Simulation summary

At the HSE06 hybrid DFT level, the Sn 3d5/2 core level of titanium tin oxide Ti₃SnO₈ (Immm) shows a binding energy relative to the valence band maximum of 481.11 eV.

At the mBEEF level, BaSrLuAsO₆ (F4̄3m) shows a volume per atom of 13.2 Å³/atom.

According to r2SCAN+rVV10 shifted to the HSE06 gap, FrNi2Se3 (R-3m) has a theoretical offset of the absorption onset above the band gap of 0.09 eV, a direct absorption onset at α = 10 μm⁻¹ of 1.32 eV, a direct contribution to the absorption coefficient at 589 nm of 33 per μm and an ideal solar cell efficiency for a 0.5 μm thick absorber with direct absorption only of 28.4 %.

According to DFT (PBEsol), Hf3GeO8 (P-43m) (remark: without LO-TO splitting) has a highest Γ-point phonon frequency of 734 cm⁻¹.

At the r2SCAN+U shifted to the HSE06 gap level, Li₃Mn₂(HP₂O₇)(P₂O₇) (P1) shows a direct absorption onset at α = 1 μm⁻¹ of 6.27 eV, a theoretical offset of the absorption onset above the band gap of 0.82 eV, a direct absorption onset at α = 10 μm⁻¹ of 7.95 eV, a direct contribution to the absorption coefficient at 589 nm of 0.00 per μm and an ideal solar cell efficiency for a 0.5 μm thick absorber with direct absorption only of 0.0 %.

According to r2SCAN meta-GGA, a (001) slab of tetragonal spinel LiZnNbO₄ (P4₃22) (half a plane of Zn termination above O) has a vertical relaxation of surface zinc (negative towards the centre of the slab) of -0.58 Å.

At the r2SCAN meta-GGA level, ErPtF7 (P21/c) shows an occupation n_5d per Er atom of 0.9, an erbium 5d band centre (filled states only, valence band top at zero) of -4.08 eV, an occupation n_5d per Pt atom of 7.3, a platinum 5d band centre (filled states only, valence band top at zero) of -3.23 eV, an occupation n_2p per F atom of 5.5 and a fluorine 2p band centre (filled states only, valence band top at zero) of -3.39 eV.

At the r2SCAN meta-GGA level, ScIrSi (Pnma) shows an unscreened Drude plasma energy of 1.92 eV, a smallest principal value of unscreened ħω_p of 1.50 eV, a lowest volume plasmon energy E_p of 19.87 eV, a solar absorptance α_s (opaque) of 53 %, a T_lum (film thickness 10 nm) of 25 % and a hyperbolic bandwidth of 0.00 eV.

According to optB88-vdW, intermetallic Ca₂PtPd (P4/mmm) (remark: doubtful: it relaxed to a cell whose proportions differ from the given one's by over 8%) has a ΔE_f of -0.96 eV per atom.

At the r2SCAN meta-GGA level, the magnesium cobalt telluride Mg₆CoTe₂ (P6̄2m) shows an average Mg Bader charge of 1.46 e, an average Co Bader charge of -4.90 e and an average Te Bader charge of -1.93 e.

According to DFT (PBEsol), VMo2 (Cmcm) has a bulk modulus B of 256 GPa.

According to r2SCAN+rVV10 and r2SCAN, C₂H₃CuN₄ (P2₁/c) has a Fröhlich polaron constant α of conduction electrons of 1.22, a conduction-band polaron binding energy of 68 meV, an electron polaron effective mass of 2.0 m₀ and an average LO phonon energy of 55 meV.